{"compound": "YMoSbO7", "space_group": "P2_1/c, monoclinic", "method": "r²SCAN+rVV10", "unit cell volume [Å³]": 999.2, "number of formula units Z": 8}
{"compound": "Cd4SeTe3", "space_group": "Pm", "method": "DFT (PBEsol)", "cell volume V [Å³]": 260.7, "number of formula units Z": 1}
{"compound": "In2BAl5N8", "space_group": "Cm", "method": "DFT (PBEsol)", "volume of the conventional unit cell (32 atoms) [Å³]": 351.1, "volume per atom [Å³]": 10.97}
{"compound": "TiMo2W3PtAl", "space_group": "P1, triclinic", "method": "DFT (r2SCAN)", "cell volume (8 atoms) [Å³]": 123.9, "volume per atom [Å³]": 15.49}
{"compound": "LiAl5S8", "space_group": "F-43m, cubic", "method": "DFT (PBE)", "cell volume V (Z = 4) [Å³]": 1024, "volume per atom [Å³]": 18.28}
{"compound": "NP-LaPtSn", "method": "DFT (r2SCAN)", "unit-cell volume (Z = 4) [Å³]": 290.0}
{"compound": "Co3In2P4", "space_group": "P21/c", "method": "r²SCAN+rVV10", "unit-cell volume [Å³]": 1086, "number of formula units Z": 8}
{"compound": "ordered Ba0.75Ca0.25S", "space_group": "Pm-3m, cubic", "method": "DFT (PBEsol)", "volume of the unit cell (8 atoms) [Å³]": 238.4, "volume per atom [Å³]": 29.80}
{"compound": "half-Heusler ZrCoSb", "space_group": "F-43m", "method": "AM05", "unit-cell volume (Z = 4) [Å³]": 217.3}
{"compound": "Y6SbS4", "space_group": "Cmcm, orthorhombic", "method": "r²SCAN+rVV10", "conventional cell volume [Å³]": 1017, "number of atoms in the cell": 44}
{"compound": "RuGe4", "space_group": "P3_121, trigonal", "method": "DFT (r2SCAN)", "volume of the unit cell [Å³]": 261.0, "number of formula units Z": 3}
{"compound": "ZrSiO4 (zirconium silicate)", "space_group": "I-4m2, tetragonal", "method": "PET-OMat-S+D3(BJ) (machine-learned potential)", "conventional cell volume [Å³]": 138.1, "number of atoms in the cell": 12}
{"compound": "ThCr2Si2-type SrPd2Sb2", "space_group": "I4/mmm, tetragonal", "method": "DFT (r2SCAN)", "unit cell volume [Å³]": 238.1, "number of formula units Z": 2, "volume per atom [Å³]": 23.81}
{"compound": "PbHgO2", "space_group": "R-3m, rhombohedral", "method": "vdW-DF-cx", "volume of the unit cell (hexagonal axes, Z = 3) [Å³]": 246.1}
{"compound": "Sc2Ir6B", "space_group": "Fm-3m, cubic", "method": "DFT (r2SCAN)", "unit cell volume [Å³]": 514.1, "number of atoms in the cell": 36}
{"compound": "InSbTe3", "space_group": "C2/m", "method": "vdW-DF-cx", "conventional cell volume (20 atoms) [Å³]": 628.4, "volume per atom [Å³]": 31.42}
{"compound": "Rb2MnBr4", "space_group": "I4/mmm, tetragonal", "method": "DFT (LDA)", "remark": "not the ground state", "unit cell volume (14 atoms) [Å³]": 435.8}
{"compound": "EuTa2WS6", "space_group": "P-6, hexagonal", "method": "DFT (r2SCAN)", "conventional cell volume (Z = 1) [Å³]": 209.4}
{"compound": "hcp Co", "space_group": "P63/mmc", "method": "PET-OMat-S (machine-learned potential)", "cell volume V (2 atoms) [Å³]": 21.58, "volume per atom [Å³]": 10.79}
{"compound": "simple cubic antimony", "method": "PET-MAD-S 1.6 (machine-learned potential)", "unit-cell volume (1 atom) [Å³]": 29.29, "volume per atom [Å³]": 29.29}
{"compound": "Ne (neon)", "space_group": "P6_3/mmc, hexagonal", "method": "DFT (LDA)", "unit-cell volume [Å³]": 28.67, "number of atoms in the cell": 2, "volume per atom [Å³]": 14.34}
{"compound": "Li2BaAs2", "space_group": "I4/mmm, tetragonal", "method": "r²SCAN+rVV10", "cell volume (10 atoms) [Å³]": 217.3}
{"compound": "BaGa2F8", "space_group": "P4/mmm, tetragonal", "method": "r²SCAN+rVV10", "unit cell volume [Å³]": 174.6, "number of formula units Z": 1}
{"compound": "calcite-type iron borate", "method": "hybrid DFT (HSE06)", "conventional cell volume (hexagonal axes) [Å³]": 268.5, "number of formula units Z": 6}
{"compound": "Nb2V3Ge", "space_group": "P6_3/mmc, hexagonal", "method": "DFT (r2SCAN)", "unit cell volume (12 atoms) [Å³]": 179.8}
{"compound": "MnOs4Co2Pd", "space_group": "I4/mmm, tetragonal", "method": "DFT (PBEsol)", "cell volume (16 atoms) [Å³]": 207.2, "volume per atom [Å³]": 12.95}
{"compound": "Ba3GeSe4", "space_group": "P4/mmm, tetragonal", "method": "DFT (r2SCAN)", "unit cell volume (8 atoms) [Å³]": 269.7, "volume per atom [Å³]": 33.72}
{"compound": "HfTa3C4", "space_group": "Pm-3m, cubic", "method": "DFT (LDA)", "unit cell volume [Å³]": 88.00, "number of formula units Z": 1}
{"compound": "SiBiS", "space_group": "C2/m, monoclinic", "method": "r²SCAN+rVV10", "unit cell volume (12 atoms) [Å³]": 317.7}
{"compound": "ZnCd3Hg6S4Te6", "space_group": "Pm, monoclinic", "method": "DFT (r2SCAN)", "unit cell volume [Å³]": 613.6, "number of formula units Z": 1}
{"compound": "Cu2ZrO4", "space_group": "P-1, triclinic", "method": "DFT (r2SCAN)", "unit cell volume (Z = 4) [Å³]": 308.3}
{"compound": "ordered SnS1.5Se0.5", "space_group": "Cm, monoclinic", "method": "PBE+D3(BJ)", "volume of the unit cell (24 atoms) [Å³]": 560.2}